Simulation summary

## K2EuWO4(PO4) (Ibca)
r2SCAN meta-GGA results
Bader volume averaged over K sites: 20.7 Å^3
Bader volume averaged over Eu sites: 14.4 Å^3
Bader volume averaged over W sites: 12.0 Å^3
Bader volume averaged over P sites: 2.8 Å^3
Bader volume averaged over O sites: 17.5 Å^3

## Cr$_{15}$Ga (Pm$\bar{3}$m, cubic)
r2SCAN meta-GGA results
formation energy: -0.01 eV atom⁻¹

## KNiTc2O8 (C2/m)
r2SCAN+U results
remark: has imaginary modes; without LO-TO splitting
highest phonon wavenumber at q = 0 (without LO–TO splitting): 937 1/cm

## SrCa$_{3}$La$_{2}$Sb$_{2}$O$_{12}$ (P1, triclinic)
r2SCAN meta-GGA results
bulk modulus B$_{0}$: 133 GPa

## LaMgSi$_{2}$ (I4$_{1}$/amd, tetragonal), (001) surface plane, outermost layer Si, subsurface La
r2SCAN meta-GGA results
workfunction: 4.54 eV

## Rb2PuO2Cl4 (C2/m)
HSE06 hybrid DFT results
theoretical minimum direct band gap: 2.84 eV

## bcc Cs
r2SCAN meta-GGA results
energy above the ground-state hull: 0.0 meV per atom
atomisation energy per atom: 0.68 eV atom⁻¹
ρ: 1.79 g/cm³
observed: cohesive energy 0.804 eV per atom (0 K), density 1.9 g/cm³ (at STP)

## Li$_{2}$CaAg$_{2}$P$_{2}$ (R$\bar{3}$m, rhombohedral)
M11-L results
theoretical direct gap E$_{g}$,dir: 0.832 eV

## Ag$_{3}$Sc(PO$_{4}$)$_{2}$ (C2/m, monoclinic)
r2SCAN meta-GGA results
Bader volume averaged over Ag sites: 18.3 Å^3
Bader volume averaged over Sc sites: 8.3 Å^3
Bader volume averaged over P sites: 2.7 Å^3
Bader volume averaged over O sites: 13.5 Å^3

## Ca$_{2}$IrIn$_{8}$ (P4/mmm, tetragonal)
r2SCAN meta-GGA results
atomic volume: 24.1 A^3/atom

## Cmcm V2B3(010) on Pna21 ZnCl2(010)
r2SCAN+rVV10 results
remark: this method failed a lab check: work of separation
separation work: 1.55 J m⁻²

## SrCu$_{2}$Al (R3m, rhombohedral)
r2SCAN meta-GGA results
T$_{vis}$ of a 10 nm film: 50 %
width of the hyperbolic region: 0.00 eV
average interband dielectric loss factor ε″ over the 800–2500 nm band: 27